Within r2SCAN+rVV10, Pm-3m BaNbO3(110) deposited on F-43m SiGe(110) (remark: this method failed a lab check: work of separation) is found to have a W_sep of 1.80 J/m².
Within r2SCAN+rVV10, P42/mnm MgF2(101) on P21/c La2Si2O7(001) is found to have a W_sep of 1.17 J/m², a shortest interatomic distance across the interface of 1.99 angstrom and a dipole-induced potential shift at the interface of 0.981 eV.
Nb-terminated Nb2AlC(0001) with a W(110) overlayer was studied in r2SCAN+rVV10, where its W_sep equals 5.79 J/m², its work of adhesion (lesser of the work of separation and twice the metal surface energy) equals 5.79 J/m², its Young–Dupré contact angle equals 61 deg and its interfacial separation equals 2.43 angstrom.
Immm LiC(112) deposited on P-4m2 AlInP2(100) [zincblende (110)], coincidence cell 3 was studied in r2SCAN+rVV10, where its W_sep equals 1.44 J/m², its shortest interatomic distance across the interface equals 2.00 angstrom and its dipole-induced potential shift at the interface equals -1.72 eV.
P21/c MoO2(100) on Pm-3m SrTl(111), fit 2 was studied in r2SCAN+rVV10, where its W_sep equals 1.59 J/m², its shortest interatomic distance across the interface equals 2.34 angstrom and its CPD equals 1.71 eV.
Pm-3m YMg(110) deposited on Pm-3n Mo3Ga(100) was studied in r2SCAN+rVV10, where its W_sep equals 3.00 J/m², its shortest interatomic distance across the interface equals 2.72 angstrom and its CPD equals -0.96 eV.
Fm-3m Pt(100) deposited on P63/mmc Os(10-10), coincidence cell 4 was studied in r2SCAN+rVV10, where its W_sep equals 5.69 J/m², its shortest interatomic distance across the interface equals 2.57 angstrom and its CPD equals 0.608 eV.
Cmc21 Bi2GeO5(100) deposited on Cmcm Ta3N5(110) was studied in r2SCAN+rVV10, where its W_sep equals 1.78 J/m², its shortest interatomic distance across the interface equals 2.03 angstrom and its dipole-induced potential shift at the interface equals -1.80 eV.
Within r2SCAN+rVV10, Fm-3m Na2O(111) deposited on Fm-3m CaF2(111) is found to have a W_sep of 0.676 J/m², a shortest interatomic distance across the interface of 2.55 angstrom and a dipole-induced potential shift at the interface of -1.65 eV.
Fm-3m Rh(111) deposited on R-3m CsICl2(11-20) was studied in r2SCAN+rVV10 (remark: this method failed a lab check: work of separation), where its W_sep equals 1.65 J/m².
Within r2SCAN+rVV10, Pmn21 AgCu2PS4(010) deposited on Pnma BaH2(100) is found to have a W_sep of 0.91 J/m², a shortest interatomic distance across the interface of 1.59 angstrom and a dipole-induced potential shift at the interface of 1.10 eV.
Fm-3m DyH2(111) deposited on I4/mcm Fe2B(101) was studied in r2SCAN+rVV10, where its W_sep equals 2.62 J/m², its shortest interatomic distance across the interface equals 1.71 angstrom and its CPD equals -1.33 eV.
Within r2SCAN+rVV10, Pm-3m ScPt(110) deposited on I41/amd ScPO4(110) (remark: this method failed a lab check: work of separation) is found to have a W_sep of 0.869 J/m².
P63mc CdS(11-20) deposited on Fddd Sc2Te3(001) was studied in r2SCAN+rVV10, where its W_sep equals 0.410 J/m², its shortest interatomic distance across the interface equals 2.69 angstrom and its dipole-induced potential shift at the interface equals -0.0564 eV.
C2/c LiTa3O8(110) deposited on Pm-3m BaZrO3(110) was studied in r2SCAN+rVV10, where its W_sep equals 1.95 J/m², its shortest interatomic distance across the interface equals 1.86 angstrom and its dipole-induced potential shift at the interface equals 2.35 eV.
P4/nmm BaZrN2(001) deposited on Pa-3 PtAs2(100) was studied in r2SCAN+rVV10, where its W_sep equals 1.02 J/m², its shortest interatomic distance across the interface equals 1.93 angstrom and its dipole-induced potential shift at the interface equals -3.75 eV.
Within r2SCAN+rVV10, Fd-3m Ge(110) on Pm-3m Ca3SnO(110) is found to have a W_sep of 1.63 J/m², a shortest interatomic distance across the interface of 2.57 angstrom and a dipole-induced potential shift at the interface of 2.48 eV.
Within r2SCAN+rVV10, Pm-3m SrHg(110) deposited on Pmc21 AlGaN2(100) [wurtzite (11-20)] (remark: this method failed a lab check: work of separation) is found to have a W_sep of 1.33 J/m².
I-42d MgSiAs2(101) on Cmcm Sr2Ta2O7(010) was studied in r2SCAN+rVV10, where its W_sep equals 0.85 J/m², its shortest interatomic distance across the interface equals 1.98 angstrom and its dipole-induced potential shift at the interface equals 0.70 eV.
Fd-3m Ge(110) on P-4m2 AlInP2(100) [zincblende (110)], fit 3 was studied in r2SCAN+rVV10, where its W_sep equals 1.61 J/m², its shortest interatomic distance across the interface equals 2.37 angstrom and its dipole-induced energy shift at the interface equals 0.09 eV.
P213 CoSi(110) deposited on Pm-3m Sr3SnO(110) was studied in r2SCAN+rVV10, where its W_sep equals 1.49 J/m², its shortest interatomic distance across the interface equals 2.79 angstrom and its CPD equals 3.27 eV.
Ti-terminated TiB2(0001) with a Fe(110) overlayer was studied in r2SCAN+rVV10, where its W_sep equals 4.69 J/m², its work of adhesion (lesser of the work of separation and twice the metal surface energy) equals 4.69 J/m², its Young–Dupré contact angle equals 49 deg and its interfacial separation equals 2.24 angstrom.
Within r2SCAN+rVV10, I4/mmm ZrAl3(001) deposited on Pnma LaAsTe(001) (remark: this method failed a lab check: work of separation) is found to have a W_sep of 1.36 J/m².
Within r2SCAN+rVV10, Pm-3m FeNi3(100) deposited on Fm-3m SrO(100) (remark: this method failed a lab check: work of separation) is found to have a W_sep of 1.58 J/m².
P-3m1 Ba3MgNb2O9(0001) on P-3m1 Ba5Nb4O15(0001) was studied in r2SCAN+rVV10, where its W_sep equals 1.79 J/m², its shortest interatomic distance across the interface equals 2.20 angstrom and its dipole-induced potential shift at the interface equals 0.131 eV.
Fm-3m Au(111) deposited on Cmcm La3TaO7(110) was studied in r2SCAN+rVV10 (remark: this method failed a lab check: work of separation), where its W_sep equals 0.759 J/m².
Within r2SCAN+rVV10, Cmc21 SrBi2Ta2O9(100) deposited on P4/nmm SnO(001) is found to have a W_sep of 0.52 J/m², a shortest interatomic distance across the interface of 2.74 angstrom and a dipole-induced potential shift at the interface of 1.10 eV.
Within r2SCAN+rVV10, Pmc21 AlInN2(100) [wurtzite (11-20)] deposited on P-4m2 AlInP2(112) [zincblende (110)] is found to have a W_sep of 1.62 J/m², a shortest interatomic distance across the interface of 1.72 angstrom and a dipole-induced potential shift at the interface of -0.79 eV.
V(110) on RuO2(110) (rutile structure) was studied in r2SCAN+rVV10 (remark: this method failed its lab check), where its W_sep equals 5.69 J/m², its work of adhesion (lesser of the work of separation and twice the metal surface energy) equals 5.69 J/m² and its Young–Dupré contact angle equals 19 deg.
Within r2SCAN+rVV10, Fm-3m TiN(100) deposited on R-3m RbLuSe2(10-14) (remark: this method failed a lab check: work of separation) is found to have a W_sep of 0.738 J/m².
Within r2SCAN+rVV10, Fm-3m LiBr(100) deposited on I4/mmm Rb2CaH4(001) is found to have a W_sep of 0.27 J/m², a shortest interatomic distance across the interface of 1.87 angstrom and a dipole-induced potential shift at the interface of 1.83 eV.
Sn(100) on Ta2C(01−11) (anti-CdI2 structure) was studied in r2SCAN+rVV10, where its W_sep equals 2.33 J/m², its work of adhesion (lesser of the work of separation and twice the metal surface energy) equals 1.19 J/m², its Young–Dupré contact angle equals 0 deg and its interfacial separation equals 2.46 angstrom.